At the r2SCAN level, the (111) surface of half-Heusler YNiBi (outermost layer Bi, subsurface Ni, from the bulk band edges) shows a surface electron affinity of 4.4 eV.
According to r2SCAN+rVV10, 121Sb Mössbauer spectroscopy of CaAgSbTe3 (P2_1/m, #11) has an isomer shift against InSb (Sb) of -6.98 mm/s, a quadrupole coupling (Sb) of 2.79 mm/s, a field gradient Vzz (Sb) of -6.37 ×10²¹ V/m² and a field gradient's asymmetry (Sb) of 0.39.
At the r2SCAN level, YPdIn2 (Cmcm, #63) shows a field gradient Vzz (In) of 7.81 ×10²¹ V/m², a field gradient's asymmetry (In) of 0.06, a quadrupole coupling size (In) of 146 MHz and a highest NQR line (In) of 24.3 MHz.
At the HSE06 level, the W_Hf defect (site 3 of 3) in Hf3NbMo2N6 (R3, #146) (1 in 12) (remark: doubtful) shows a substitution energy of 2.4 eV.